Simulation summary

[PBEsol] BaGa₂ZrO₆ (space group R32): conventional cell volume (hexagonal axes) = 347.6 Å³, number of formula units Z = 3